Computed values

DFT (r2SCAN) predicts that CuCrZrS4 (Imma) has a unit cell volume (28 atoms) of 527.8 Å³ and a volume per atom of 18.85 Å³. PET-OMAD-S (machine-learned potential) predicts that Sr2CaSb2 (P-3m1, no. 164) has a unit cell volume (Z = 1) of 176.8 Å³. WC gives CaBa (Pm-3m, no. 221) a volume of the unit cell of 94.20 Å³ and a number of formula units Z of 1. DFT-PBEsol gives TiZrHf2O8 (C2/m, no. 12) a unit cell volume (24 atoms) of 286.0 Å³ and a volume per atom of 11.92 Å³. MACE-MPA-0 (machine-learned potential) gives TaMo2 (I4/mmm) a volume of the unit cell of 98.23 Å³, a number of formula units Z of 2 and a volume per atom of 16.37 Å³. PET-OMat-S (machine-learned potential) predicts that BaCaMg6La4 (I4/mmm) has a cell volume of 788.0 Å³, a number of formula units Z of 2 and a volume per atom of 32.83 Å³. DFT-PBEsol gives SnAu3Sb2 (Fmmm, no. 69) a cell volume (Z = 4) of 543.4 Å³. r2SCAN+rVV10 gives C9H5O5Re (P-1, no. 2) a unit cell volume (40 atoms) of 461.2 Å³. DFT-PBE gives NbScBa2O6 (P4/mmm, no. 123) a cell volume (Z = 1) of 143.1 Å³. BEEF-vdW predicts that TaAl2N3O (Immm, no. 71) has a unit-cell volume of 173.0 Å³ and a number of formula units Z of 2. SOGGA predicts that CGeSi3 (Imm2) has a conventional cell volume (20 atoms) of 313.0 Å³. vdW-DF3-opt2 gives Al2MgSbAsSe4 (R-3m, no. 166) a unit cell volume (hexagonal axes) of 1360 Å³, a number of atoms in the cell of 54 and a volume per atom of 25.18 Å³.